Computed values

crystal, space group, theory, remark, result
In7AuSr2, P4mm, r²SCAN, -, energy width ΔE of the hyperbolic window 0.00 eV; average imaginary part of the interband relative permittivity (800–2500 nm) 30
RuGaSr2O6, C2/m, r²SCAN, -, Ga NQCC (absolute value) 2.47 MHz; highest nuclear quadrupole resonance frequency of gallium 1.29 MHz; V_zz(Ru) 0.27 ×10²¹ V/m²; ruthenium electric field gradient (EFG) asymmetry parameter 0.56; Ru NQCC (absolute value) 3.06 MHz; highest nuclear quadrupole resonance frequency of ruthenium 0.869 MHz
Pb3CdSe4, C2/m, GGA-PBEsol, doubtful, static dielectric constant ε_0 90.2
Al17Mg2, R-3m, r²SCAN, -, dν/dP of the highest-wavenumber mode 9.1 cm-1/GPa; Grüneisen parameter of the highest-frequency mode 1.48; minimum mode Grüneisen parameter for frequencies at or above 50 cm-1 -2.7; K 71 GPa